Simulation summary

PET-MAD corrected by r²SCAN, by thermodynamic integration run on tetragonal MoNb2Si2 (P4/mbm) finished: m.p. = 1990 K, enthalpy of fusion from a DFT-corrected potential = 157.0 kJ/mol, solid-to-liquid volume change predicted by a DFT-corrected ML potential = 4.6 %